DFT results

1. KTlB2Cl8 (space group R-3): r²SCAN shifted to the HSE06 gap with spin–orbit coupling refractive index at long wavelengths 1.75, electronic permittivity 3.07, refractive index at 589 nm 1.78, birefringence at long wavelengths 0.001, birefringence at 589 nm 0.000, Abbe number 40
2. orthorhombic Ta2Pt3S8 (space group Pbam), temperature: 300 K: r²SCAN median free path (heat carriers) 94 nm, median speed (heat carriers) 2.1 km/s, median lifetime (heat carriers) 35 ps